Calculated properties

* Hf₃Ni₇Si₄ in C2/m, monoclinic: r2SCAN meta-GGA shear modulus 98.0 GPa, E-modulus 252 GPa, Poisson's ratio (μ) 0.29, ρ 9.64 g cm⁻³, bulk modulus B 195 GPa, universal elastic anisotropy index 0.30
* CrSi₁₁O₂₅(-121) in P1, triclinic, no spin: r2SCAN meta-GGA (remark: may be polar) surface energy γ 1.5 J/m²